Simulation summary

formula & symmetry & system & theory & result \\
\hline
FeAl4N5 (iron aluminum nitride) & I-4 & temperature: 300 & Boltzmann equation in r²SCAN & mean width of the phonons, as a share of their frequency, at 300 K by the Boltzmann equation in r2SCAN 0.24 %; share of the lattice thermal conductivity that is tunnelling between modes at 300 K by the Boltzmann equation in r2SCAN 0.12 % \\
SbSe2 & Cmc2_1 & - & Boltzmann equation in r²SCAN+rVV10 & mean width of the phonons, as a share of their frequency, at 300 K by the Boltzmann equation in r2SCAN 8.00 % \\